We ran MACE-MPA-0 (machine-learned potential) on ScInN2 (space group P-4m2) and found that its energy of formation is -0.79 eV/atom.
When Mn4NaAsS3 (space group P4mm, #99) is calculated with r2SCAN, the energy of formation is -0.91 eV/atom.